We ran DFT-HSE06 on BeHg4S4Se [R3m] and found that its formation energy per atom is -0.35 eV per atom.